| formula | symmetry | system | theory | net spin moment [Bohr magnetons per atom] |
|---|---|---|---|---|
| Pd$_{6}$MnNiS$_{8}$ | P2/m, #10 | +1% uniaxial strain along [100] | DFT-HSE06 | 0.3 |